Simulation summary

r2SCAN predicts that ordered Mg0.5Zn0.5Al2 [Cmc21, orthorhombic] has a plasma frequency of 9.06 eV, a r.m.s. Fermi speed of 11.8 ×10⁵ m/s, a ρλ of 7.53 ×10⁻¹⁶ Ω m², a minimum plasma frequency of 8.50 eV, a max. plasma freq. of 9.46 eV and a best-axis ρλ of 6.83 ×10⁻¹⁶ Ω m². r2SCAN gives Sr2CuAu4Ga3 [P-4m2, tetragonal] a plasma frequency of 5.13 eV, a r.m.s. Fermi speed of 6.89 ×10⁵ m/s, a ρλ of 13.9 ×10⁻¹⁶ Ω m², a minimum plasma frequency of 4.26 eV, a max. plasma freq. of 5.52 eV and a best-axis ρλ of 11.8 ×10⁻¹⁶ Ω m². r2SCAN gives LaPt2Al4Si [P4/nmm] a plasma frequency of 4.63 eV, a r.m.s. Fermi speed of 6.51 ×10⁵ m/s, a ρλ of 15.6 ×10⁻¹⁶ Ω m², a minimum plasma frequency of 3.25 eV, a max. plasma freq. of 5.18 eV and a best-axis ρλ of 12.6 ×10⁻¹⁶ Ω m². r2SCAN gives Ti6CuSe2 [P-62m, hexagonal] a plasma frequency of 2.24 eV, a r.m.s. Fermi speed of 2.28 ×10⁵ m/s, a ρλ of 24.4 ×10⁻¹⁶ Ω m², a minimum plasma frequency of 1.16 eV, a max. plasma freq. of 3.51 eV and a best-axis ρλ of 10.5 ×10⁻¹⁶ Ω m². r2SCAN predicts that Nb5W2Mo5 [C2/m, monoclinic] has a plasma frequency of 6.65 eV, a r.m.s. Fermi speed of 7.46 ×10⁵ m/s, a ρλ of 8.74 ×10⁻¹⁶ Ω m², a minimum plasma frequency of 6.51 eV, a max. plasma freq. of 6.85 eV and a best-axis ρλ of 8.39 ×10⁻¹⁶ Ω m². r2SCAN predicts that Ca2Ag5Zn [Cmcm, orthorhombic] has a plasma frequency of 4.39 eV, a r.m.s. Fermi speed of 6.51 ×10⁵ m/s, a ρλ of 18.1 ×10⁻¹⁶ Ω m², a minimum plasma frequency of 3.35 eV, a max. plasma freq. of 5.17 eV and a best-axis ρλ of 13.5 ×10⁻¹⁶ Ω m². r2SCAN predicts that FeRh4Al5 [P4/mmm, tetragonal] has a plasma frequency of 4.00 eV, a r.m.s. Fermi speed of 5.87 ×10⁵ m/s, a ρλ of 21.2 ×10⁻¹⁶ Ω m², a minimum plasma frequency of 3.34 eV, a max. plasma freq. of 4.29 eV and a best-axis ρλ of 18.4 ×10⁻¹⁶ Ω m². r2SCAN gives Pd3Pt3B2 [Cmcm] a plasma frequency of 5.11 eV, a r.m.s. Fermi speed of 5.84 ×10⁵ m/s, a ρλ of 11.8 ×10⁻¹⁶ Ω m², a minimum plasma frequency of 4.38 eV, a max. plasma freq. of 5.86 eV and a best-axis ρλ of 9.31 ×10⁻¹⁶ Ω m². r2SCAN predicts that Zr5Ru4Rh [P4/mmm, tetragonal] has a plasma frequency of 4.00 eV, a r.m.s. Fermi speed of 5.27 ×10⁵ m/s, a ρλ of 17.6 ×10⁻¹⁶ Ω m², a minimum plasma frequency of 3.71 eV, a max. plasma freq. of 4.13 eV and a best-axis ρλ of 16.3 ×10⁻¹⁶ Ω m². r2SCAN+rVV10 gives Rh2Se [Cmcm, orthorhombic] a plasma frequency of 2.75 eV, a r.m.s. Fermi speed of 3.44 ×10⁵ m/s, a ρλ of 26.4 ×10⁻¹⁶ Ω m², a minimum plasma frequency of 0.80 eV, a max. plasma freq. of 3.63 eV and a best-axis ρλ of 16.3 ×10⁻¹⁶ Ω m². r2SCAN predicts that Sr2Ag3Zn5 [P-4m2, tetragonal] has a plasma frequency of 5.07 eV, a r.m.s. Fermi speed of 7.02 ×10⁵ m/s, a ρλ of 14.5 ×10⁻¹⁶ Ω m², a minimum plasma frequency of 4.20 eV, a max. plasma freq. of 5.45 eV and a best-axis ρλ of 12.1 ×10⁻¹⁶ Ω m². r2SCAN predicts that FeNi4Pt3 [Immm, orthorhombic] has a plasma frequency of 5.09 eV, a r.m.s. Fermi speed of 3.87 ×10⁵ m/s, a ρλ of 10.1 ×10⁻¹⁶ Ω m², a minimum plasma frequency of 4.71 eV, a max. plasma freq. of 5.51 eV and a best-axis ρλ of 8.57 ×10⁻¹⁶ Ω m².